Crystal, Space group, Theory, Result
AlSiO3(OH), P21/c, r2SCAN, unit cell volume 215.6 Å³; number of atoms in the cell 28
Ce4US10, I4/m, r2SCAN, unit cell volume (Z = 2) 701.7 Å³